First-principles data

r²SCAN run on wurtzite AlN in P63mc finished: frequency of the lowest Γ-point optical mode (negative values denote imaginary frequencies) = 249.9 cm⁻¹, average linear thermal expansion coefficient at 300 K = 2.827 ppm/°C, linear thermal expansivity normal to the c-axis at 300 K = 3.011 ppm/°C, linear thermal expansivity along c at 300 K = 2.459 ppm/°C, average Grüneisen parameter at 300 K = 0.755, CP(T = 300 K) = 29.74 J/(mol K) [measured: linear thermal expansion coefficient 4.4 10⁻⁶/K (ceramic, >99.8% purity), linear thermal expansion coefficient 5.27 10⁻⁶/K (hexagonal, in the basal plane, 293 to 1073 K), linear thermal expansion coefficient 4.2 10⁻⁶/K (hexagonal, along c), heat capacity 30.2 J/(mol K) (ceramic, 300 K)]
r²SCAN run on monoclinic strontium gold indium silicide SrAu₇In₂Si₂ in C2/m finished: energy above hull (E_hull) = 82 meV per atom, cohesive energy per atom = 3.59 eV/atom, DOS at EF = 0.36 per eV per atom, γ_band = 10.3 mJ/(mol K²), ρ_calc = 11.23 g/cc, formation energy E_f calculated with spin–orbit coupling (SOC) = -0.271 eV/atom
PBEsol+DMFT run on rutile vanadium dioxide (VO2) finished: coefficient of the T-linear term in the electronic heat capacity = 21.363 mJ/(mol K²)
r2SCAN+rVV10 run on orthorhombic barium manganese arsenide Ba₂MnAs₂ in Ibam finished: heat capacity Cv at 50 K = 58.5 J/(mol K), heat capacity Cv at 100 K = 97.0 J/(mol K), heat capacity Cv at 200 K = 116.5 J/(mol K), heat capacity Cv at 298 K = 121.0 J/(mol K), heat capacity Cv at 600 K = 123.5 J/(mol K), heat capacity Cv at 1000 K = 124.5 J/(mol K)
PET-OMAD-S (machine-learned potential) run on SrLaCu4Si4 in Cmmm finished: average linear thermal expansion coefficient at 300 K = 12.59 ppm/°C, average Grüneisen parameter at 300 K = 1.588, CP(T = 300 K) = 234.1 J/(mol K), absolute entropy at 298.15 K = 308.4 J/(mol K)
PBEsol+DMFT at 600 K with a fixed double counting run on orthorhombic Ti₄SiN₂ in Cmcm finished: percentage of magnetic-ion-derived states at the poorer edge of the DMFT gap Eg, reported as 0 if Eg is zero or set by a wide band = 0.00 %, electronic heat capacity coefficient by DMFT = 10.64 mJ/(mol K²)
r²SCAN run on orthorhombic vanadium manganese boride V₂MnB₂ in Immm finished: energy above hull (E_hull) = 118 meV per atom, cohesive energy per atom = 5.61 eV/atom, DOS at EF = 0.51 per eV per atom, γ_band = 6.00 mJ/(mol K²), ρ_calc = 6.20 g/cc
r²SCAN run on double perovskite Ca₂AlNbO₆ finished: heat capacity Cv at 50 K = 17 J/(mol K), heat capacity Cv at 100 K = 67 J/(mol K), heat capacity Cv at 200 K = 146 J/(mol K), heat capacity Cv at 298 K = 188 J/(mol K), heat capacity Cv at 600 K = 230 J/(mol K), heat capacity Cv at 1000 K = 242 J/(mol K)
r2SCAN+U run on rhombohedral calcium cobalt scandium oxide Ca₃CoScO₆ in R3̄c finished: phonon entropy Sph(50 K) = 4 J/(mol K), phonon entropy Sph(100 K) = 33 J/(mol K), phonon entropy Sph(200 K) = 116 J/(mol K), phonon entropy Sph(298 K) = 191 J/(mol K), phonon entropy Sph(600 K) = 359 J/(mol K), phonon entropy Sph(1000 K) = 493 J/(mol K)
r²SCAN run on orthorhombic Ti₅RhIr₆ intermetallic in Immm finished: energy above hull (E_hull) = 12 meV per atom, cohesive energy per atom = 6.87 eV/atom, DOS at EF = 0.46 per eV per atom, γ_band = 13.0 mJ/(mol K²), ρ_calc = 14.08 g/cc, formation energy E_f calculated with spin–orbit coupling (SOC) = -0.894 eV/atom
r2SCAN+U run on cubic strontium copper chromium oxide SrCu₃Cr₄O₁₂ in Im3̄ finished: energy above hull (E_hull) = 42 meV per atom, DOS at EF = 0.22 per eV per atom, γ_band = 10.4 mJ/(mol K²), ρ_calc = 5.84 g/cc
r2SCAN+rVV10 run on rhombohedral scandium indium telluride ScInTe₂ in R3̄m finished: energy above hull (E_hull) = 21 meV per atom, cohesive energy per atom = 3.96 eV/atom, DOS at EF = 0.13 per eV per atom, γ_band = 1.20 mJ/(mol K²), ρ_calc = 5.72 g/cc, formation energy E_f calculated with spin–orbit coupling (SOC) = -0.980 eV/atom
r²SCAN run on Na3Ag2Sn4 in C2/m finished: energy above hull (E_hull) = 4 meV per atom, cohesive energy per atom = 2.65 eV/atom, DOS at EF = 0.18 per eV per atom, γ_band = 3.78 mJ/(mol K²), ρ_calc = 5.57 g/cc, formation energy E_f calculated with spin–orbit coupling (SOC) = -0.205 eV/atom
r²SCAN run on tetragonal Ca₂Zn₃Al₅ intermetallic in P4̄m2 finished: energy above hull (E_hull) = 46 meV per atom, cohesive energy per atom = 2.93 eV/atom, DOS at EF = 0.27 per eV per atom, γ_band = 6.5 mJ/(mol K²), ρ_calc = 3.48 g/cc
r²SCAN run on SrVO3Cl in Pnma finished: phonon entropy Sph(50 K) = 13.2 J/(mol K), phonon entropy Sph(100 K) = 45.0 J/(mol K), phonon entropy Sph(200 K) = 101.4 J/(mol K), phonon entropy Sph(298 K) = 145.2 J/(mol K), phonon entropy Sph(600 K) = 235.8 J/(mol K), phonon entropy Sph(1000 K) = 309.0 J/(mol K)
r²SCAN run on L12 Ni3Sn in Pm-3m finished: average linear thermal expansion coefficient at 300 K = 11.65 ppm/°C, average Grüneisen parameter at 300 K = 2.079, CP(T = 300 K) = 97.08 J/(mol K), absolute entropy at 298.15 K = 124.56 J/(mol K) [measured: Ni3Sn (P63/mmc): heat capacity 101 J/(mol K) (290 to 373 K); Ni3Sn (β'): standard entropy 131.4 J/(mol K) (298 K)]
r²SCAN run on PdCoO₂ delafossite finished: absolute entropy at 298.15 K = 63.72 J/(mol K)
r2SCAN+rVV10 run on monoclinic Cs₂Se₂Cl in C2/m finished: energy above hull (E_hull) = 106 meV per atom, cohesive energy per atom = 3.00 eV/atom, DOS at EF = 0.018 per eV per atom, γ_band = 0.20 mJ/(mol K²), ρ_calc = 3.86 g/cc
r²SCAN run on tetragonal YIn₂Sn intermetallic in P4/mmm finished: energy above hull (E_hull) = 13 meV per atom, cohesive energy per atom = 3.54 eV/atom, DOS at EF = 0.42 per eV per atom, γ_band = 4.00 mJ/(mol K²), ρ_calc = 7.24 g/cc, formation energy E_f calculated with spin–orbit coupling (SOC) = -0.502 eV/atom
PBEsol+DMFT run on ThCr2Si2-type SrRh₂As₂, +1.2% [001] uniaxial strain finished: coefficient of the T-linear term in the electronic heat capacity = 8.045 mJ/(mol K²)
PBEsol+DMFT run on hexagonal hafnium rhodium phosphide HfRhP in P6̄2m finished: coefficient of the T-linear term in the electronic heat capacity = 2.628 mJ/(mol K²)
r²SCAN run on Rh5Ir4 in I4/mmm finished: energy above hull (E_hull) = 5 meV per atom, cohesive energy per atom = 6.21 eV/atom, DOS at EF = 0.95 per eV per atom, γ_band = 20.07 mJ/(mol K²), ρ_calc = 16.99 g/cc, formation energy E_f calculated with spin–orbit coupling (SOC) = -0.033 eV/atom
r2SCAN+rVV10 run on Sr4SbNTe in Cmcm finished: phonon entropy Sph(50 K) = 45.5 J/(mol K), phonon entropy Sph(100 K) = 119.0 J/(mol K), phonon entropy Sph(200 K) = 219.8 J/(mol K), phonon entropy Sph(298 K) = 284.2 J/(mol K), phonon entropy Sph(600 K) = 403.2 J/(mol K), phonon entropy Sph(1000 K) = 491.4 J/(mol K)
r2SCAN+rVV10 run on AuBi2 in Pa-3 finished: energy above hull (E_hull) = 0.0 meV per atom, cohesive energy per atom = 2.97 eV/atom, DOS at EF = 0.47 per eV per atom, γ_band = 3.30 mJ/(mol K²), ρ_calc = 12.25 g/cc